{"formula": "Co3Ni3PtW", "sg": "P-4m2", "xc": "DFT-LDA", "remark": "another spin order may be lower", "total magnetic moment per formula unit [μB]": 2.97}
{"formula": "Cd3CsTe5Y", "sg": "R3m", "xc": "r2SCAN meta-GGA", "total spin moment per formula unit [μB]": 0.00}
{"formula": "Ba2MoNpO6", "sg": "I4/m", "xc": "r²SCAN+U", "magnetic moment [μB per formula unit]": 0.00}
{"formula": "BiF3In2O3", "sg": "Pbcm", "xc": "r²SCAN+rVV10", "total magnetization [μB per formula unit]": 0.00}
{"formula": "TaPt4", "sg": "I4/m", "xc": "r2SCAN meta-GGA", "magnetic moment [μB per formula unit]": 0.00}
{"formula": "Heusler Fe2MnSi", "xc": "r2SCAN meta-GGA", "magnetic moment [μB per formula unit]": 0.00}
{"formula": "BBeZr", "sg": "P-6m2", "xc": "r2SCAN meta-GGA", "magnetic moment [μB/formula unit]": 0.00}
{"formula": "AlC2Nb2Zr", "sg": "Cmcm", "xc": "r2SCAN meta-GGA", "total spin moment [μB per formula unit]": 0.00}
{"formula": "AmP", "sg": "Fm-3m", "xc": "r2SCAN meta-GGA", "total magnetic moment per formula unit [μB]": 6.0}
{"formula": "rubidium aluminate", "sg": "Cmce", "xc": "DFT (PBE)", "net magnetic moment [μB per formula unit]": 0.00}
{"formula": "AgMgZnInTe4", "sg": "I-4", "xc": "r²SCAN+rVV10", "net moment [μB/formula unit]": 0.00}
{"formula": "Hf4N11ScTi4", "sg": "C2/m", "xc": "r2SCAN meta-GGA", "net magnetic moment [μB per formula unit]": 0.00}
{"formula": "HgMgSnSr", "sg": "F-43m", "xc": "r2SCAN meta-GGA", "net magnetic moment [μB per formula unit]": 0.00}
{"formula": "Pt3Tb4Zn", "sg": "Pmm2", "xc": "r2SCAN meta-GGA", "remark": "4f moments left out", "total spin moment per formula unit [μB]": 0.00}
{"formula": "F8Hg2Ra", "sg": "I422", "xc": "r2SCAN meta-GGA", "magnetic moment per formula unit [μB]": 0.00}
{"formula": "Ca3Fe4LaSi4", "sg": "P4mm", "xc": "r2SCAN meta-GGA", "total spin moment [μB/formula unit]": 0.00}
{"formula": "rock-salt scandium bismuthide", "xc": "r²SCAN+rVV10", "magnetic moment [μB/formula unit]": 0.00}
{"formula": "CuLi6Pt2", "sg": "P6/mmm", "xc": "r2SCAN meta-GGA", "total magnetic moment per formula unit [μB]": 0.00}
{"formula": "Br2Cu3F6Tc", "sg": "C2/m", "xc": "r2SCAN meta-GGA", "net magnetic moment [μB per formula unit]": 2.00}
{"formula": "FeNiO8V2", "sg": "C2/m", "xc": "r2SCAN meta-GGA", "remark": "another spin order may be lower", "net magnetic moment [μB/formula unit]": 6.0}
{"formula": "Au3FSe", "sg": "P2_1/c", "xc": "r²SCAN+rVV10", "magnetic moment [μB/formula unit]": 0.00}
{"formula": "zircon-type lutetium orthovanadate", "sg": "I4_1/amd", "xc": "HSE06 hybrid DFT", "magnetic moment [μB per formula unit]": 0.00}
{"formula": "Ni4VZn3", "sg": "I4/mmm", "xc": "r2SCAN meta-GGA", "total magnetic moment per formula unit [μB]": 2.87}
{"formula": "CoFeMnNi", "sg": "Pmm2", "xc": "RPBE", "total spin moment [μB/formula unit]": 0.00}